DFT results

Within PET-MAD-S 1.6 (machine-learned potential), Rb2Hg3Ti2S8 (P-1) is found to have a unit cell volume of 421.1 Å³ and a number of formula units Z of 1.